Simulation summary

compound  space group  functional  magnon energy bandwidth [meV]
Sr2RhHfO6  Fm-3m  DFT (r2SCAN)  245
Zr5Ga2Ge  #140  DFT (r2SCAN)  657
Ba4CrNb3O12  Im-3m  DFT (r2SCAN)  148
CaLaMgZn  #99  DFT (r2SCAN)  206
SrNiRuAs2  #119  DFT (r2SCAN)  138
Ni2IrPt  P4/mmm  DFT (r2SCAN)  194